Calculations on In2AlN3 (Cmc21) with MACE-MPA-0 (machine-learned potential) yield a unit cell volume (Z = 4) of 336.4 Å³ and a volume per atom of 14.02 Å³.
Calculations on BaNd2PdO5 (P4/mbm) with r2SCAN meta-GGA yield a unit cell volume of 270.7 Å³, a number of atoms in the cell of 18 and a volume per atom of 15.04 Å³.
Calculations on PdPtSn4 (P4/mmm) with HSE06 hybrid DFT yield a unit cell volume (Z = 1) of 135.0 Å³.
With r²SCAN+rVV10, we obtain for ThI3Cl (P-1) a unit cell volume of 364.0 Å³ and a number of atoms in the cell of 10.